Calculated properties

Q: What does r2SCAN+rVV10 give for rhombohedral C6H14Cl6N2Pt in No. 166?
A: The ∂Eg/∂p is -22.5 meV/GPa, the computed V(dE_g/dV) is 0.47 eV, the computed volume deformation potential of the minimum direct band gap is 0.47 eV and the incompressibility K is 20.8 GPa.

Q: What does DFT (r2SCAN) give for trigonal La3ZnIn2 in No. 164?
A: The electric field gradient Vzz at Zn is 0.49 ×10²¹ V/m², the EFG asymmetry (Zn) is 0.00, the Zn quadrupolar coupling magnitude is 1.44 MHz and the highest ν_NQR(Zn) is 0.431 MHz.

Task: estimate the DFT (r2SCAN) result for tetragonal Sc4RuPd3 in No. 123.
Answer: elastic stiffness constant C11 204 GPa, elastic stiffness constant C12 83.0 GPa, elastic stiffness constant C13 100 GPa, elastic stiffness constant C33 174 GPa, elastic stiffness constant C44 49.2 GPa and elastic stiffness constant C66 48.1 GPa

Q: What does r2SCAN+rVV10 give for tetragonal CaLa2CBi in No. 123?
A: The ωp is 3.03 eV, the Fermi-surface rms average of vF is 4.49 ×10⁵ m/s, the resistivity–mean free path product (ρλ) is 24.7 ×10⁻¹⁶ Ω m², the minimum plasma energy ħω_p is 2.87 eV, the Drude plasma energy (maximum over directions) is 3.34 eV and the ρλ product along the best axis is 22.5 ×10⁻¹⁶ Ω m².

Task: estimate the DFT (r2SCAN) result for rhombohedral RbLuO2 in No. 166.
Answer: m*_DOS (electrons) 1.3 m0, 300 K effective density of conduction-band states NC 3.6e+19 cm⁻³, E_CB2 − E_CB1 2.62 eV, mh 1.9 m0, density-of-states mass md* for holes 3.9 m0 and valence band effective density of states Nv at 300 K 1.9e+20 cm⁻³

Q: What does DFT (r2SCAN) give for trigonal GaAl2As2Sb in No. 156 (remark: without LO-TO splitting)?
A: The highest phonon wavenumber at q = 0 (without LO–TO splitting) is 371 cm^-1.

Q: What does r2SCAN+U give for monoclinic LiCrW2O8 in No. 15 (300 K)?
A: The median vg of heat-carrying phonons along the direction of lowest κ is 2.2 km s⁻¹ and the median relaxation time of heat-carrying phonons along the lowest-κ direction is 13 ps.

Q: What does DFT (r2SCAN) give for LaAlWO6 in P312?
A: The refractive index for light polarized perpendicular to the c axis is 2.048 and the refractive index nc (E ∥ c) is 2.009.

Q: What does DFT (r2SCAN) give for trigonal BeCd2Hg3Te6 in No. 156 (remark: doubtful)?
A: The lattice thermal conductivity κ⊥ (normal to c) at 300 K is 0.797 W/m-K and the lattice contribution to the c-axis thermal conductivity at 300 K is 0.651 W/m-K.

Task: estimate the DFT (r2SCAN) result for monoclinic Y4AsPS2 in No. 10.
Answer: bulk elastic modulus 90 GPa

Task: estimate the DFT (r2SCAN) result for orthorhombic Ti2Zn5Ge in No. 55.
Answer: mean atomic volume 14.6 Å³/atom

Task: estimate the rVV10 result for MgAcSiBr in R-3m (remark: without LO-TO splitting).
Answer: highest phonon wavenumber at q = 0 (without LO–TO splitting) 307 cm^-1

Q: What does PET-MAD-S 1.6 (machine-learned potential) give for orthorhombic ordered Hf2In0.5Al0.5 in No. 65?
A: The isotropic shear modulus μ (Hill approximation) is 50.56 GPa, the VRH Young's modulus is 131.2 GPa, the Hill-averaged Poisson ratio is 0.297, the speed of sound (longitudinal, polycrystalline) is 3.940 km s⁻¹, the vt (polycrystal) is 2.116 km s⁻¹ and the Debye temperature from elastic constants is 255.1 K.

Q: What does DFT (PBEsol) give for a (001)-oriented film of Pd6NiAl2 (thickness ≈ 12 Å, indexed as {110} in the underlying tetragonal cell, Ga substituted for the outermost Al)?
A: The WF is 4.93 eV.

Task: estimate the DFT (r2SCAN) result for trigonal Ca2Cu4GeSi in No. 164.
Answer: worst-axis ρ0λ 30.7 ×10⁻¹⁶ Ω m²

Q: What does DFT (r2SCAN) give for Sr11Al4Sn3 in Fm-3m?
A: The DOS at the Fermi level (SOC included) is 0.23 per eV per atom.

Task: estimate the DFT (r2SCAN) result for Ca2Pd4GaAl3 in P-4m2.
Answer: elastic stiffness constant C11 129 GPa, elastic stiffness constant C12 59.6 GPa, elastic stiffness constant C13 89.0 GPa, elastic stiffness constant C33 113 GPa, elastic stiffness constant C44 27.5 GPa and elastic stiffness constant C66 11.9 GPa

Q: What does r2SCAN+SOC give for orthorhombic KY2MnO5 in No. 71?
A: The μ_orb of Mn (spins ∥ b) is -0.019 μ_B.

Q: What does DFT (r2SCAN) give for HfNiRhZn in I-4m2 (remark: metallic, and in good metals electrons carry most of the heat)?
A: The Wiedemann–Franz electronic thermal conductivity at 300 K is 61 W/m-K, the B/G is 2.71, the compressional wave velocity is 4.83 km s⁻¹, the speed of sound (transverse waves) is 2.40 km s⁻¹, the mean acoustic wave velocity is 2.70 km s⁻¹, the ΘD is 330 K and the minimal lattice thermal conductivity (k_min) is 0.91 W/m-K.

Task: estimate the SevenNet-0 (machine-learned potential) result for trigonal InAl4BP6 in No. 156.
Answer: mean atomic volume 20.0 Å³/atom

Q: What does r2SCAN with HSE06 band edges give for P on the Si site in anorthite (CAS2) in No. 2 (Wyckoff 2i, x = 0.48, y = 0.75, z = 0.95, growth conditions giving the defect its lowest formation energy)?
A: The formation energy in the +1 charge state with the Fermi level at the valence band maximum is -3.54 eV and the formation energy in the -1 charge state with the Fermi level at the valence band maximum is 8.02 eV.

Q: What does DFT (PBEsol) give for cubic TiAgCuAl in No. 216 (using the ScAgCuAl cell parameters)?
A: The elastic stiffness c44 is 63.54 GPa and the Hill-averaged Poisson ratio is 0.354.

Task: estimate the r2SCAN+U result for monoclinic RbNiRu2O8 in No. 12.
Answer: formation energy -1.16 eV atom⁻¹

Q: What does DFT (r2SCAN) give for cubic Mn3Sn in No. 225 (remark: elastically unstable)?
A: The ρ is 7.20 g/cm3.